DFT results

rev-vdW-DF2 gives MnRh₃Ga₂ [No. 164] (spins 90° spiral) (remark: doubtful) an energy relative to the parallel start of 27.97 meV per Mn atom.